| crystal | space group | functional | result |
|---|---|---|---|
| Pt3AlO2 | P-3m1, No. 164 | r2SCAN | unit cell volume (18 atoms) 216.5 Å³ |
| Y2Mo4O15 | P2_1/c, No. 14 | revPBE | unit cell volume 743.4 Å³; number of formula units Z 2; volume per atom 17.70 Å³ |
| Ga3AlAs4 | Cm | GFN1-xTB (tight binding) | unit cell volume 396.9 Å³; number of formula units Z 2 |
| RbLiGeBr4 | P2_1/m, No. 11 | r²SCAN+rVV10 | unit cell volume (Z = 2) 428.3 Å³; volume per atom 30.59 Å³ |
| Tl5GaCl8 | F-43m | r²SCAN+rVV10 | unit cell volume 1936 Å³; number of atoms in the cell 56 |
| W3O8(SO4) | P2_1, No. 4 | HSE06+D3 | unit cell volume 424.6 Å³; number of atoms in the cell 32 |
| Cs3NbO8 | I-42m | revTPSS | unit cell volume 470.2 Å³; number of atoms in the cell 24 |
| RuIr | P4/mmm | PET-OMAD-S (machine-learned potential) | unit cell volume (Z = 1) 27.39 Å³ |
| Tb4O4BrCl3 | P4mm, No. 99 | PBE | unit cell volume (12 atoms) 253.1 Å³ |
| NaAlAsH | P6_3mc, No. 186 | HSE06 | unit cell volume (Z = 2) 149.9 Å³ |
| RuFe | Pm-3m | vdW-DF-cx | unit cell volume 25.16 Å³; number of formula units Z 1 |
| Cu2Si | P-62m, No. 189 | r2SCAN | unit cell volume (Z = 3) 108.3 Å³; volume per atom 12.03 Å³ |
| TaP2 | P6/mmm | LDA | unit cell volume (3 atoms) 42.16 Å³; volume per atom 14.05 Å³ |
| CeRh2As2 | P4/nmm, No. 129 | MACE-MPA-0 (machine-learned potential) | unit cell volume (10 atoms) 183.2 Å³ |
| Lu2PS | R-3m, No. 166 | r2SCAN | unit cell volume (hexagonal axes) 242.8 Å³; number of atoms in the cell 12; volume per atom 20.23 Å³ |
| Sc8Rh7 | Pm-3m | r2SCAN | unit cell volume (Z = 1) 263.4 Å³ |